Computed values

## LiAg2AsBr6 (R3, #146)
r²SCAN+rVV10 shifted to the HSE06 gap results
refractive index at 589 nm (across c): 2.44
refractive index at 589 nm (along c): 2.42

## AgGeTeO6 (C2/c, #15)
r²SCAN shifted to the HSE06 gap results
refractive index at 589 nm (along b): 2.66
refractive index at 589 nm (at 43° from a): 2.94
refractive index at 589 nm (at 46° from c): 4.17

## Ca3AlAs3 (Pnma, #62)
r²SCAN shifted to the HSE06 gap results
refractive index at 589 nm (along a): 3.38
refractive index at 589 nm (along b): 3.39
refractive index at 589 nm (along c): 3.39

## Na4Pa3NbN8 (R-3m, #166)
r²SCAN shifted to the HSE06 gap + SOC results
refractive index at 589 nm (across c): 3.02
refractive index at 589 nm (along c): 2.32

## HPOF2 (Pbca, #61)
r²SCAN+rVV10 shifted to the HSE06 gap results
refractive index at 589 nm (along a): 1.47
refractive index at 589 nm (along b): 1.46
refractive index at 589 nm (along c): 1.45

## BaSc2Si3O10 (P2_1/m, #11)
r²SCAN shifted to the HSE06 gap results
refractive index at 589 nm (along b): 1.74
refractive index at 589 nm (at 49° from a): 1.77
refractive index at 589 nm (at 32° from c): 1.78

## In2CrZr2S6 (C2/m, #12)
r²SCAN shifted to the HSE06 gap results
refractive index at 589 nm (along a): 2.74
refractive index at 589 nm (along b): 2.98
refractive index at 589 nm (perpendicular to the ab plane): 3.42

## Ho2CF2 (P-3m1, #164)
r²SCAN shifted to the HSE06 gap results
refractive index at 589 nm (across c): 3.35
refractive index at 589 nm (along c): 2.50

## NaPuWO4(SeO4) (I-4, #82)
r²SCAN shifted to the HSE06 gap results
refractive index at 589 nm (across c): 1.92
refractive index at 589 nm (along c): 1.93

## Na2CaPuO4 (P2/m, #10)
r²SCAN shifted to the HSE06 gap results
refractive index at 589 nm (at 39° from a): 1.76
refractive index at 589 nm (along b): 1.91
refractive index at 589 nm (at 20° from c): 1.94

## RbLi2AcBr6 (R-3, #148)
r²SCAN+rVV10 shifted to the HSE06 gap results
refractive index at 589 nm (across c): 1.73
refractive index at 589 nm (along c): 1.70

## C18H13N5 (P-1, #2)
r²SCAN+rVV10 shifted to the HSE06 gap results
refractive index at 589 nm (at 18° from a): 1.42
refractive index at 589 nm (at 41° from b): 1.93
refractive index at 589 nm (at 32° from c): 2.28

## BiB2O4(OH) (P3_1, #144)
r²SCAN shifted to the HSE06 gap + SOC results
refractive index at 589 nm (across c): 2.03
refractive index at 589 nm (along c): 2.04

## C4H8Cl2CuN2O4 (C2/c)
r²SCAN+rVV10 shifted to the HSE06 gap results
refractive index at 589 nm (along c): 1.66
refractive index at 589 nm (along b): 1.71
refractive index at 589 nm (perpendicular to the bc plane): 2.17

## C11H11NO3 (P-1, #2)
r²SCAN+rVV10 shifted to the HSE06 gap results
refractive index at 589 nm (at 41° from b): 1.52
refractive index at 589 nm (at 41° from a): 1.88
refractive index at 589 nm (at 25° from c): 2.11

## C11H16N2O4S (P2_1, #4)
r²SCAN+rVV10 shifted to the HSE06 gap results
refractive index at 589 nm (at 13° from a): 1.72
refractive index at 589 nm (along b): 1.73
refractive index at 589 nm (at 27° from c): 1.82